First-principles data

gadolinium osmium tantalum oxide (Gd₈OsTa₇O₃₂) (C2, monoclinic) by r2SCAN (remark: the magnetic order is undecided) → net moment 3.00 μB per formula unit
intermetallic NbVAu₂Al₂ (C2/m, monoclinic) by r2SCAN (remark: another spin order may be lower) → total magnetic moment 1.89 μB/formula unit
intermetallic Ti₆CuGa (P4/mmm, tetragonal) by r2SCAN → magnetic moment 0.00 μB/formula unit
manganese scandium thorium oxide (MnScThO₅) (Pnma, orthorhombic) by r2SCAN+U (remark: the magnetic order is undecided) → magnetic moment 0.00 μB/formula unit
cadmium beryllium selenide (CdBeSe₂) (Pna2₁, orthorhombic) by r2SCANh → net magnetic moment 0.00 μB/formula unit
Sc₃Be₄Si₂B₂ (I4/mmm, tetragonal) by PBEsol → total magnetic moment per formula unit 0.00 μB
plutonium iridium boride (Pu₂Ir₅B₄) (Fmmm, orthorhombic) by r2SCAN → magnetic moment per formula unit 10.61 μB
intermetallic Na₂Mg₃Sn₂ (Ibam, orthorhombic) by r2SCAN → magnetic moment 0.00 μB/formula unit
lead zinc chloride (PbZn₄Cl₁₂) (P312, trigonal) by rev-vdW-DF2 → net moment 0.00 μB/formula unit
Pb2FeTaO6 (P4/mmm) by AM05 (remark: not the ground state) → total magnetic moment 3.88 μB per formula unit
ThSiS (I4/mmm, tetragonal) by r2SCAN+rVV10 → net magnetic moment per formula unit 0.00 μB
barium yttrium vanadium oxide (Ba₂YV₃O₈) (Cmmm, orthorhombic) by PBE+U (remark: another spin order may be lower) → magnetic moment per formula unit 6.01 μB
barium tungsten fluoride (BaWF₇) (P2₁/m, monoclinic) by r2SCAN+U → magnetic moment 1.00 μB per formula unit
BaCo₂(PO₄)₂ (R3̄, rhombohedral) by r2SCAN+U (remark: the magnetic order is undecided) → magnetic moment 6.00 μB/formula unit
rubidium thallium tantalum sulfide (RbTl₂TaS₄) (Ama2, orthorhombic) by r2SCAN → net moment per formula unit 0.00 μB
Ag₃BO₃ (R32, rhombohedral) by r2SCAN → total spin moment 0.00 μB per formula unit